Calculated properties

Rb4Al5In [Imm2] by MACE-MPA-0 (machine-learned potential) -> cell volume 665.5 Å³, number of formula units Z 2
LiMnFe2O4 [P1, #1] by r2SCAN+U -> volume of the unit cell 78.64 Å³, number of atoms in the cell 8
Hf2InN [R-3m, #166] by PBEsol -> unit cell volume (hexagonal axes, 12 atoms) 197.2 Å³
Mn2FeRh4Sb [P4/mmm, #123] by r2SCAN -> cell volume 116.4 Å³, number of formula units Z 1
Au2AgAl [Fm-3m, #225] by r2SCAN -> conventional cell volume 267.2 Å³, number of formula units Z 4
AgAlGeS4 [P1] by PBEsol (remark: doubtful: it relaxed to a cell whose proportions differ from the given one's by over 8%) -> volume of the conventional unit cell (21 atoms) 457.3 Å³
NaBeP [P63/mmc] by r2SCAN+rVV10 -> volume of the conventional unit cell (6 atoms) 101.3 Å³
CsRbCaH4 [I4mm, #107] by r2SCAN -> conventional cell volume 312.8 Å³, number of atoms in the cell 14, volume per atom 22.34 Å³
La2WN2 [P4/nmm, #129] by r2SCAN -> volume of the unit cell (20 atoms) 362.4 Å³
TaVO5 [Cmcm, #63] by PBEsol -> conventional cell volume (28 atoms) 444.1 Å³
Li2CuGe2 [I4_1/amd, #141] by r2SCAN -> unit cell volume 298.0 Å³, number of formula units Z 4
KCuMnF6 [I4/mmm, #139] by r2SCAN+U -> cell volume V 501.1 Å³, number of formula units Z 4
Mg2NH [Fd-3m, #227] by HSE06 -> cell volume 706.9 Å³, number of formula units Z 16, volume per atom 11.05 Å³
SnSbCl [P3m1, #156] by PBE -> unit-cell volume (3 atoms) 96.30 Å³
boron nitride [F-43m, #216] by GFN1-xTB (tight binding) -> volume of the conventional unit cell (Z = 4) 47.12 Å³
Ba3CaZn2 [P4mm, #99] by r2SCAN+rVV10 -> unit cell volume 234.4 Å³, number of formula units Z 1
Sn2HgO2Cl2 [C2/m, #12] by LDA (remark: doubtful: it relaxed to a cell whose proportions differ from the given one's by over 8%) -> unit cell volume (14 atoms) 274.2 Å³
Sr3Co3O8 [Cm, #8] by r2SCAN+U -> volume of the conventional unit cell (56 atoms) 697.2 Å³
Ga2TeSe [R3m, #160] by PET-OMat-S+D3(BJ) (machine-learned potential) -> volume of the unit cell (hexagonal axes) 323.8 Å³, number of formula units Z 3
antifluorite potassium monoxide by HSE06+D3 -> volume of the conventional unit cell (Z = 4) 242.8 Å³
Cd4As5P3 [P1, #1] by PBEsol -> unit-cell volume 306.5 Å³, number of formula units Z 1
Ba2AgCuBi2 [P-6m2, #187] by rev-vdW-DF2 -> cell volume (Z = 1) 199.6 Å³
tin(IV) oxide [Pbca, #61] by rigid-ion Morse (force field) -> unit-cell volume 298.3 Å³, number of atoms in the cell 24
Ge3Sn3Se2Te4 [C2/m, #12] by HSE06 -> unit-cell volume (Z = 2) 679.8 Å³, volume per atom 28.33 Å³